{"formula": "CoSb₂Te₅", "sg": "P1̄, No. 2", "xc": "r2SCAN+rVV10", "unit cell volume (Z = 8) [Å³]": 1903, "volume per atom [Å³]": 29.74}
{"formula": "KCdSb", "sg": "P4/nmm, No. 129", "xc": "LDA", "volume of the unit cell (Z = 2) [Å³]": 175.4, "volume per atom [Å³]": 29.23}
{"formula": "KIrS₂", "sg": "R3̄m, No. 166", "xc": "HSE06", "unit-cell volume (hexagonal axes) [Å³]": 239.2, "number of formula units Z": 3}
{"formula": "β-molybdic oxide", "xc": "HSE06", "unit cell volume [Å³]": 220.4, "number of formula units Z": 4, "volume per atom [Å³]": 13.77}
{"formula": "silver(I) chloride (AgCl)", "sg": "R3m, No. 160", "xc": "PBEsol", "conventional cell volume (hexagonal axes) [Å³]": 610.7, "number of formula units Z": 12, "volume per atom [Å³]": 25.45}
{"formula": "GaCrWO6", "sg": "P42nm", "xc": "r2SCAN+U", "unit cell volume (Z = 2) [Å³]": 186.8}
{"formula": "NaGe₂N₃", "sg": "Cmc2₁, No. 36", "xc": "r2SCAN+rVV10", "unit cell volume [Å³]": 291.6, "number of atoms in the cell": 24}
{"formula": "La₂Ti₄Pd₃Rh", "sg": "Amm2, No. 38", "xc": "PET-MAD-S 1.6 (machine-learned potential)", "remark": "doubtful: it relaxed to a cell whose proportions differ from the given one's by over 8%", "volume of the conventional unit cell (Z = 2) [Å³]": 413.4, "volume per atom [Å³]": 20.67}
{"formula": "Nb₃AsP₂", "sg": "Fdd2, No. 43", "xc": "MACE-MPA-0 (machine-learned potential)", "cell volume (48 atoms) [Å³]": 775.9, "volume per atom [Å³]": 16.17}
{"formula": "ScTiNO₂", "sg": "Imma, No. 74", "xc": "HSE06", "unit cell volume (Z = 4) [Å³]": 211.6}
{"formula": "ScIrAl", "sg": "Pnma, No. 62", "xc": "r2SCAN", "unit cell volume [Å³]": 204.6, "number of formula units Z": 4, "volume per atom [Å³]": 17.05}
{"formula": "NaBC₇", "sg": "P2/m, No. 10", "xc": "r2SCAN", "unit cell volume (54 atoms) [Å³]": 567.0}